First-principles data

crystal & space group & system & functional & result \\
\hline
HgTaS2 & Aem2 & wavelength: 1100, thickness: 10 & r²SCAN & redness a* 2; yellowness b* -5; chroma C* 6; share of sunlight that a flat surface absorbs 62 %; transmittance of daylight through a film 10 nm thick 68 %; width of the hyperbolic range of photon energy 0.83 eV \\
B2 AlPd & - & wavelength: 633, thickness: 10 & GGA-PBEsol & redness a* 43; yellowness b* -2; chroma C* 43; share of sunlight that a flat surface absorbs 27 %; transmittance of daylight through a film 10 nm thick 70 %; width of the hyperbolic range of photon energy 0.00 eV \\
C$_{38}$P$_{7}$Sr$_{14}$ & P$\bar{3}$ & wavelength: 633, thickness: 10 & r²SCAN & redness a* -5; yellowness b* 0.00; chroma C* 5; share of sunlight that a flat surface absorbs 60 %; transmittance of daylight through a film 10 nm thick 73 %; width of the hyperbolic range of photon energy 1.33 eV \\
BaCuBiAs & I4/mmm & wavelength: 555, thickness: 10 & r²SCAN & redness a* 17; yellowness b* 5; chroma C* 17; share of sunlight that a flat surface absorbs 44 %; width of the hyperbolic range of photon energy 1.26 eV \\
KNb$_{3}$S$_{6}$ & P6$_{3}$22 & wavelength: 555, thickness: 200 & r²SCAN & redness a* 0.00; yellowness b* -10; chroma C* 10; share of sunlight that a flat surface absorbs 73 %; transmittance of daylight through a film 200 nm thick 20 %; width of the hyperbolic range of photon energy 0.58 eV \\